{"formula": "Ca6SnO8", "sg": "Fm-3m", "case": "Al on Sn's site", "xc": "r2SCAN with HSE06 band edges", "remark": "further charges may be stable", "unpaired-spin count for q = +1": 0.00, "unpaired-spin count for q = 0": 1, "unpaired-spin count for q = -1": 0.00}
{"formula": "Y2C3N6", "sg": "C2/m", "case": "Vac_Y center", "xc": "r2SCAN with HSE06 band edges", "remark": "further charges may be stable", "unpaired-spin count for q = -1": 0.00, "unpaired-spin count for q = -2": 1, "unpaired-spin count for q = -3": 0.00}